According to DFT (r2SCAN), alpha-HfF4 has a highest phonon frequency of 649 cm-1, a highest longitudinal phonon frequency at gamma of 648 cm-1, a mean phonon frequency of 303 cm-1, a Debye temperature of the mean phonon frequency of 582 K, a widest phonon gap of 60 cm-1 and a zero point energy of 56.4 meV/atom. At the DFT (r2SCAN) level, rhombohedral Sc4Pt3Ge [R-3m, #166] shows an interband ε2 (3 eV) of 9.1 and an interband ε2 (5 eV) of 15. According to r2SCAN+rVV10, a chemically disordered alloy of HgTe0.257S0.743 [F-43m, #216] has a mixing energy of 15.5 meV/atom, an interaction parameter of 0.162 eV per shared site, a density of 7.73 g/cm³ and a volume above Vegard's law of -0.5 %. According to DFT (r2SCAN), C in place of Si at the interface of CoSi2(001) on Si(001), sevenfold (1.69×10¹⁴ per cm²) (remark: another sort of site lies lower; the contact is strongly strained; an idealized interface; this method failed its lab check) has an energy relative to the main interface site (in place of Si, in the interior of Si) of -0.05 eV, an energy relative to the main interface site (in place of Si, in the seventh atomic layer of Si) of -0.08 eV, an energy relative to the main interface site (in place of Si, in the third atomic layer of Si) of 0.00 eV, an energy relative to the main interface site (in place of Si, in the second atomic layer of Si) of 0.41 eV, an energy relative to the main interface site (in place of Si, in the first atomic layer of Si) of 0.66 eV and an energy relative to the main interface site (as an interstitial, in the interface) of 0.03 eV. According to DFT (r2SCAN), a chemically disordered alloy of Cr3Ge0.25Ir0.75 [Pm-3n, #223] has a mixing energy of -13.7 meV/atom, an interaction parameter of -0.293 eV per shared site, a net spin moment of 0.00 μB/atom, a density of 9.94 g/cm³ and a volume above Vegard's law of 2.1 %. According to r2SCAN+D3(BJ), C3H6S [P21/c] (at 1.5 GPa) has a hole mass (harmonic mean over directions) of 2.243 m_e. At the hybrid DFT (HSE06) level, In2Al3P5 [I-4m2] shows a computed band gap of 2.06 eV. According to DFT (r2SCAN), a (011)-oriented surface of monoclinic Mg2V2O7 [C2/c, #15] (2 O termination above O, from the bulk band edges) has a surface ionization energy of 8.53 eV. According to AMSET without the carriers' screening of phonons (r2SCAN's bands fitted to HSE06's, with spin-orbit coupling), rucklidgeite (PbBi2Te4) (temperature: 600, bands: hse06, carriers: holes, doping: 19) has a share of polar phonons in the pure crystal's scattering of holes at 600 K of 77 %, a rate at which polar phonons scatter holes in the pure crystal at 600 K of 92.4 per ps and a Seebeck coefficient with 10¹⁹ holes per cm³ at 600 K by AMSET of 226 μV/K. At the DFT (PBEsol) level, Gd2Ti2O7 pyrochlore (remark: has imaginary modes; without LO-TO splitting) shows a highest zone-center phonon frequency of 757 cm-1. According to DFT (r2SCAN), FeV2Se4 [C2/m] has a formation energy of -0.80 eV/atom. According to r2SCAN+rVV10 with HSE06 band edges, a hexagonal Ti(0001) contact on trigonal SrZn2As2(0001), fit 2 (remark: this method failed a lab check: a barrier's change between two metals on one substrate) has an electron barrier of 0.147 eV and a hole barrier of 0.941 eV. According to DFT (PBEsol), the V(Al)^0 defect (site 3 of 3) in triclinic Ag7Al3 [P1, #1] (30-atom cell) has a density of states within about 0.4 eV of the Fermi level of 0.286 states/eV per atom. At the r2SCAN+rVV10 level, Imm2 Cu2GeTe3(010) on Fm-3m PbSe(100) shows a shortest distance across of 2.45 Å and an interface dipole of 0.532 eV. At the r2SCAN with HSE06 band edges level, the N(O) defect in calcite-type ScBO3 (in the growth that favours it most) (remark: further charges may be stable) shows a formation energy with Fermi level at valence band top (charge +3) of -1.91 eV, a formation energy with Fermi level at valence band top (charge +2) of -0.47 eV, a formation energy with Fermi level at valence band top (charge +1) of 1.18 eV, a formation energy with Fermi level at valence band top (charge 0) of 2.74 eV and a formation energy with Fermi level at valence band top (charge -1) of 5.59 eV. According to DFT (PBEsol), Ti4AlSb [C2/m] has a bulk modulus of 125 GPa. At the DFT (r2SCAN) level, rhombohedral Ir2O3 [R-3c, #167] shows a bulk modulus of 266 GPa. According to r2SCAN+U, trigonal AcFePoO6 [P-31c, #163] has an electron mass (in the ab plane) of 0.70 m_e and an electron mass (along c) of 1.4 m_e. At the r2SCAN+rVV10 level, P21/m MoTe2(001) on P63mc CdS(10-10) (remark: this method failed a lab check: work of separation) shows a work of separation of 0.28 J/m². According to hybrid DFT (HSE06), the Mn(Ca) defect in chromatite (CaCrO4) has a transition level above valence band (+1/0) of 1.69 eV and a transition level below conduction band (+1/0) of 2.01 eV. At the DFT (r2SCAN) level, monoclinic AgGa2ZrO6 [P21/c, #14] shows a density of 6.15 g/cm³, an energy above competing phases of 99 meV/atom, a cohesive energy of 5.24 eV/atom and a states at Fermi level of 0.08 per eV per atom. According to DFT (r2SCAN), Ta2WCo9 [P4/mmm] has a nearest neighbours (Co–Co) of 2.51 Å, a nearest neighbours (W–Co) of 2.51 Å and a nearest neighbours (Ta–Co) of 2.55 Å. According to DFT (r2SCAN), orthorhombic CuCN2 [Cmcm, #63] has an energy above hull of 303 meV/atom, a cohesive energy of 4.98 eV/atom and a density of 3.92 g/cm³. According to r2SCAN with spin–orbit coupling, holes in Ca3GaN3 [P63/m] (remark: The undoped crystal's own electrons and holes change the coefficient by 10 μV/K or more up to 10¹⁸ per cm³ at 900 K, and the second set's often at heavier doping and lower temperature too. Those values hang on the gap, and on giving electrons and holes the same relaxation time. r2SCAN usually makes a gap too narrow. HSE06 gives these bands a gap of 1.86 eV) has a Seebeck coefficient at 300 K (doping 1e+18 per cm³) of 675 μV/K, a Seebeck coefficient at 300 K (doping 1e+19 per cm³) of 476 μV/K, a Seebeck coefficient at 300 K (doping 1e+20 per cm³) of 278 μV/K and a Seebeck coefficient at 300 K (doping 1e+21 per cm³) of 93 μV/K. According to hybrid DFT (HSE06), orthorhombic Ag2W6O19 [Cmc21, #36] has a formation energy of -1.88 eV/atom. According to r2SCAN with spin–orbit coupling, rhombohedral ordered ZnSe0.8S0.2 [R3m, #160] has a undoped Seebeck coefficient (900 K) of -757 μV/K. At the DFT (r2SCAN) level, hexagonal Ba3YbRuIrO9 [P63mc, #186] shows an electrons per atom (filled shells, Ru 4d) of 5.6, a band centre from the valence band top (filled shells, Ru 4d) of -4.90 eV, an electrons per atom (filled shells, Ir 5d) of 6.6, a band centre from the valence band top (filled shells, Ir 5d) of -3.97 eV, an electrons per atom (filled shells, O 2p) of 5.0 and a band centre from the valence band top (filled shells, O 2p) of -3.64 eV. According to DFT (r2SCAN), orthorhombic CeCoCd [Cmcm, #63] has a formation energy of -0.17 eV/atom. At the DFT (r2SCAN) level, BaZn2GaSi [I4mm] (remark: metallic, and in good metals electrons carry most of the heat) shows a bulk over shear modulus of 1.43, a longitudinal sound speed of 4.50 km/s, a transverse sound speed of 2.71 km/s, a mean sound speed of 2.99 km/s, a Debye temperature of 323 K and a minimum lattice thermal conductivity of 0.72 W/(m K). According to hybrid DFT (HSE06), orthorhombic BaAu2O4 [Cmmm, #65] has a computed band gap of 2.98 eV. Measurements on Al (Fm-3m) find a bulk modulus of 70 GPa (approximate). According to DFT (r2SCAN), Al [Fm-3m] has a bulk modulus of 93 GPa. According to DFT (r2SCAN), tetragonal VFe2Pt9 [P4/mmm, #123] has an elastic constant (C11) of 357 GPa, an elastic constant (C12) of 199 GPa, an elastic constant (C13) of 202 GPa, an elastic constant (C33) of 349 GPa, an elastic constant (C44) of 126 GPa and an elastic constant (C66) of 120 GPa.